{"compound": "monoclinic La3CrTiN6", "space_group": "Cm", "method": "r2SCAN", "enthalpy of formation [eV per atom]": -1.42}
{"compound": "rutile-type ruthenium(IV) oxide", "experiment": "formation enthalpy = -305 kJ/mol", "method": "SevenNet-l3i5 (machine-learned potential)", "enthalpy of formation [eV per atom]": -0.99}
{"compound": "orthorhombic Ac(SeO3)Cl", "space_group": "Pnma", "method": "r2SCAN", "enthalpy of formation [eV per atom]": -2.23}
{"compound": "trigonal Sn9C7", "space_group": "P3m1", "method": "PET-OMAD-S (machine-learned potential)", "remark": "doubtful: it includes the strain energy of another functional's geometry", "enthalpy of formation [eV per atom]": 1.00}
{"compound": "CsZr3CoP2S2", "space_group": "R-3m", "method": "PBEsol", "enthalpy of formation [eV per atom]": -1.45}
{"compound": "Ti6WIn", "space_group": "R-3m", "method": "r2SCAN", "enthalpy of formation [eV per atom]": -0.10}
{"compound": "tetragonal SrAgTe2Se4", "space_group": "I-42m", "method": "r²SCAN+rVV10", "enthalpy of formation [eV per atom]": -0.56}
{"compound": "BaLaSe2", "space_group": "R-3m", "method": "r²SCAN+rVV10", "enthalpy of formation [eV per atom]": -2.31}
{"compound": "triclinic Ta11CoSi4", "space_group": "P-1", "method": "r2SCAN", "enthalpy of formation [eV per atom]": -0.40}
{"compound": "orthorhombic ZrPdGa2", "space_group": "Cmcm", "method": "r2SCAN", "enthalpy of formation [eV per atom]": -0.72}
{"compound": "monoclinic (KrF2)2·HF", "space_group": "Cm", "method": "r²SCAN+rVV10", "enthalpy of formation [eV per atom]": -0.51}
{"compound": "monoclinic Si6H22N2O6P2", "space_group": "P2_1/c", "method": "vdW-DF-C09", "remark": "doubtful: it includes the strain energy of another functional's geometry", "enthalpy of formation [eV per atom]": -0.57}
{"compound": "wolframite-type MgWO4", "space_group": "P2/c", "experiment": "formation enthalpy = -345.2 kcal/mol (298 K)", "method": "r2SCAN", "enthalpy of formation [eV per atom]": -2.67}
{"compound": "rhombohedral ZrW2Mn9", "space_group": "R-3m", "method": "r2SCAN", "enthalpy of formation [eV per atom]": 0.12}
{"compound": "AgLiCdSiSeS3", "space_group": "P1", "method": "r2SCAN", "enthalpy of formation [eV per atom]": -0.82}
{"compound": "cubic CaLaAuIn", "space_group": "F-43m", "method": "HSE06", "enthalpy of formation [eV per atom]": -0.66}